## Sn₀.₂₄₂Zr₀.₇₅₈Se₂ [#164], random mixed crystal
HSE results
calculated band gap with SOC: 0.72 eV

## PdTeSe₄ [#12]
r2SCAN+rVV10 results
calculated band gap with SOC: 0.00 eV

## Pt₂NiGe [#69]
HSE results
calculated band gap with SOC: 0.00 eV

## RhPt2Zn8 [Immm]
r²SCAN results
calculated band gap with SOC: 0.00 eV

## LaYSbAs [R3m]
HSE results
calculated band gap with SOC: 0.00 eV

## SrIrSi [#64]
r²SCAN results
calculated band gap with SOC: 0.00 eV

## CaAu₈Bi₃ [#160]
r²SCAN results
calculated band gap with SOC: 0.00 eV

## CaHgGe [#186]
HSE results
calculated band gap with SOC: 0.00 eV

## L10 PdPt
r²SCAN results
calculated band gap with SOC: 0.00 eV

## Ba2PtAs3 [Fmmm]
HSE results
calculated band gap with SOC: 0.00 eV

## chalcopyrite TlCuS₂
r²SCAN results
calculated band gap with SOC: 0.00 eV

## Ba3MgSn3 [C2/m]
HSE results
calculated band gap with SOC: 0.00 eV

## TaBS [#164]
HSE results
calculated band gap with SOC: 0.00 eV

## HfMnZn₁₁ [#12]
r²SCAN results
calculated band gap with SOC: 0.00 eV

## Ra₂Cu₂AmNbO₈ [#123]
r2SCAN+U results
calculated band gap with SOC: 0.00 eV

## Y₃PtAl₃Ge₂ [#189]
r²SCAN results
calculated band gap with SOC: 0.00 eV